r²SCAN+rVV10 run on CsSrSbCl6 (space group P312) finished: electron mass (in the ab plane) = 1.5 m_e, electron mass (along c) = 1.1 m_e
r2SCAN meta-GGA run on K2Bi(IO3)5 (space group Aem2) finished: electron mass (along a) = 1.4 m_e, electron mass (along c) = 1.6 m_e, electron mass (along b) = 4.0 m_e
r2SCAN meta-GGA run on K2Pd(NO3)4 (space group P21/c) finished: electron mass (along a) = 35 m_e
r²SCAN+rVV10 run on CsK2PbCl5 (space group Immm) finished: electron mass (along a) = 0.13 m_e, electron mass (along b) = 3.1 m_e
r²SCAN+rVV10 run on C13H10F2N2O3 (space group P-1) finished: electron mass (at 31° from [11−1]) = 2.9 m_e, electron mass (at 10° from [011]) = 6.2 m_e, electron mass (at 9° from the normal to the bc plane) = 21 m_e
r²SCAN+rVV10 run on K2LiPuCl6 (space group P21/c) finished: electron mass (along b) = 36 m_e, electron mass (at 19° from the normal to the bc plane) = 45 m_e
r2SCAN meta-GGA run on NaVTeO6 (space group P-31c) finished: electron mass (in the ab plane) = 0.79 m_e
r²SCAN+U run on CaFe3(CO3)4 (space group R3) finished: electron mass (in the ab plane) = 7.0 m_e, electron mass (along c) = 9.3 m_e